Computed values

r²SCAN+rVV10 predicts that Ag8Cu8Zn7ZrSn8Se32 (I-4) has a cell volume V of 3150 Å³ and a number of formula units Z of 2.
DFT-PBEsol predicts that monoclinic Pd$_{4}$SiGe$_{3}$ (Pm, no. 6) has a unit-cell volume of 124.0 Å³ and a number of formula units Z of 1.